Simulation summary

A Ge vacancy defect (VGe) in Ba2GeO4 in P2_1/c, #14 was studied in r2SCAN with HSE06 band edges (remark: further charges may be stable), where its E(0/2−) - E_VBM equals 2.77 eV, its E_CBM - E(0/2−) equals 3.06 eV, its E(3−/4−) - E_VBM equals 3.36 eV and its E_CBM - E(3−/4−) equals 2.46 eV.
Within DFT-PBEsol, antiperovskite Sc3TlC is found to have a Voigt–Reuss–Hill shear modulus of 88.87 GPa, a VRH Young's modulus of 208.6 GPa, a c11 of 235.3 GPa, a c12 of 42.10 GPa, a c44 of 84.06 GPa and a Poisson's ratio (Voigt–Reuss–Hill average) of 0.174.
C8H5NO3 in P2_1/c, #14 was studied in DFT-HSE06, where its calculated bandgap equals 2.80 eV.
Within DFT-r2SCAN, CaBi2PdO6 in R3, #146 is found to have an E_above_hull of 58 meV atom⁻¹, a cohesion energy of 4.21 eV atom⁻¹, a ρ_calc of 7.81 g/cc and a ΔEf with SOC of -1.341 eV atom⁻¹.